Compound  Symmetry  Theory  Remark  Result
Sc₆Ta₂C₇  C2/m, monoclinic  DFT-r2SCAN  -  unit cell volume 387.3 Å³; number of atoms in the cell 30; volume per atom 12.91 Å³
CaLaSi₂  Cmcm, orthorhombic  PET-OMAD-S (machine-learned potential)  -  cell volume (Z = 4) 383.9 Å³
TiTaSi₂  Immm, orthorhombic  DFT-PBEsol  -  volume of the conventional unit cell (Z = 2) 118.6 Å³
carbon  R3̄m, rhombohedral  rVV10  -  unit-cell volume (hexagonal axes, 12 atoms) 108.6 Å³
t-hafnia  -  rev-vdW-DF2  -  volume of the unit cell (6 atoms) 65.25 Å³
AuCuSn₂  R3, rhombohedral  PET-OMAD-S (machine-learned potential)  -  unit cell volume (hexagonal axes, Z = 9) 735.9 Å³
Rb2CdBr4  I4/mmm  DFT-r2SCAN  -  unit cell volume (14 atoms) 517.5 Å³
potassium hydroxide  P2₁/c, monoclinic  PET-OMat (a learned potential that was trained on PBE), at its own relaxed structure and not DFT's  -  volume of the conventional unit cell 171.7 Å³; number of atoms in the cell 12
TaNbPd  P4/nmm, tetragonal  DFT-PBEsol  -  cell volume V 99.36 Å³; number of atoms in the cell 6
Cs2SiP2  Ibam  MACE-MPA-0 (machine-learned potential)  -  volume of the conventional unit cell 658.0 Å³; number of formula units Z 4
PtNiAl₃  P3m1, trigonal  TPSS  -  conventional cell volume (5 atoms) 74.47 Å³
YGa  Cmcm  DFT-r2SCAN  -  volume of the unit cell 191.1 Å³; number of formula units Z 4; volume per atom 23.89 Å³
MnPd₁₄Sb  P4/mmm, tetragonal  DFT-r2SCAN  -  cell volume 243.0 Å³; number of atoms in the cell 16
YAu₂  I4/mmm, tetragonal  DFT-r2SCAN  -  volume of the unit cell (Z = 2) 125.3 Å³
Nb₃Se₄  P6₃/m, hexagonal  DFT-r2SCAN  -  cell volume (Z = 2) 308.3 Å³
Cu₆PbWSe₈  F4̄3m, cubic  DFT-HSE06  -  unit cell volume (64 atoms) 1498 Å³; volume per atom 23.40 Å³
TaNbSe₅  Cm, monoclinic  DFT-PBEsol  -  unit cell volume (14 atoms) 395.7 Å³
pyrochlore indium germanate  -  TM  -  unit cell volume (88 atoms) 939.0 Å³
Na2Sr7O8  R-3m  r2SCAN+rVV10  -  cell volume V (hexagonal axes) 837.4 Å³; number of atoms in the cell 51; volume per atom 16.42 Å³
KCdScTe3  Cmcm  r2SCAN+rVV10  -  volume of the unit cell (24 atoms) 765.1 Å³
RbTlGeTe4  I-4  DFT-r2SCAN  -  unit cell volume 572.9 Å³; number of atoms in the cell 14
Ti₂PtAl₃  P6₃/mmc, hexagonal  MS-B86bl  doubtful  volume of the conventional unit cell 190.1 Å³; number of formula units Z 2; volume per atom 15.84 Å³
CuGeNS  R3m, rhombohedral  DFT-r2SCAN  -  unit cell volume (hexagonal axes) 242.8 Å³; number of formula units Z 3
TaMo₅Pt₂  P4̄m2, tetragonal  DFT-r2SCAN  -  conventional cell volume 126.4 Å³; number of atoms in the cell 8